Calculated properties

1. a-Hf0.62Al0.22Si0.08Zr0.08O1.89: r2SCAN+rVV10 (remark: a learned potential made the glass) volumetric mass density 7.43 g cm⁻³
2. CeZrSb (I4/mmm): r2SCAN meta-GGA crystal density 7.09 g cm⁻³, energy above the lowest-energy combination of other phases 48 meV per atom, cohesive energy 4.96 eV atom⁻¹, density of states at the Fermi energy 0.83 per eV per atom